We ran DFT (PBE) on orthorhombic ScSbTe (Cmcm) and found that its volumetric mass density is 5.35 g cm⁻³, its decomposition energy ΔE_d (compound minus competing phases) is 151 meV atom⁻¹, its atomisation energy per atom is 3.82 eV per atom and its total density of states (TDOS) at E_F is 0.17 per eV per atom.

When trigonal ZnMg2Cl6 (P-31m) is calculated with r2SCAN+rVV10, the volumetric mass density is 2.78 g cm⁻³, the decomposition energy ΔE_d (compound minus competing phases) is 9 meV atom⁻¹ and the atomisation energy per atom is 3.42 eV per atom.

When Cs2KZrOF5 (I4mm) is calculated with DFT (r2SCAN), the volumetric mass density is 4.19 g cm⁻³, the decomposition energy ΔE_d (compound minus competing phases) is -5 meV atom⁻¹ and the atomisation energy per atom is 4.90 eV per atom.

We ran DFT (PBE) on CsTe (Pnma) and found that its volumetric mass density is 4.05 g cm⁻³, its decomposition energy ΔE_d (compound minus competing phases) is 45 meV atom⁻¹, its atomisation energy per atom is 2.42 eV per atom and its total density of states (TDOS) at E_F is 0.13 per eV per atom.

We ran DFT (PBEsol) on orthorhombic TaHfB3 (Cmcm) and found that its volumetric mass density is 11.26 g cm⁻³ and its total density of states (TDOS) at E_F is 0.35 per eV per atom.

When cubic ScGdF6 (Fm-3m) is calculated with DFT (r2SCAN), the volumetric mass density is 3.45 g cm⁻³, the decomposition energy ΔE_d (compound minus competing phases) is 72 meV atom⁻¹ and the atomisation energy per atom is 5.93 eV per atom.

When monoclinic MgO2H2 (Cm) is calculated with r2SCAN+rVV10, the volumetric mass density is 2.50 g cm⁻³, the decomposition energy ΔE_d (compound minus competing phases) is 46 meV atom⁻¹ and the atomisation energy per atom is 4.30 eV per atom. Measurements on MgO2H2 (P-3m1) find a density of 2.4 g/cm³ (293 K) and a cohesive energy of 2007 kJ/mol (standard enthalpy of atomisation).

We ran DFT (r2SCAN) on rhombohedral Nb2HgCuS4 (R3m) and found that its volumetric mass density is 6.19 g cm⁻³, its decomposition energy ΔE_d (compound minus competing phases) is 34 meV atom⁻¹, its atomisation energy per atom is 4.58 eV per atom and its total density of states (TDOS) at E_F is 0.33 per eV per atom.